Ba2Rh2Si (barium rhodium silicide) in C2/c; r2SCAN meta-GGA; CIELAB lightness: 75; a*: 1; colour coordinate b*: -2; CIELAB chroma C*: 2